YSc₂Ru [Immm, no. 71] by r²SCAN → density of states at the Fermi level 0.90 per eV per atom
Sc₄GaBiN [Cmcm, no. 63] by r²SCAN → density of states at the Fermi level 0.55 per eV per atom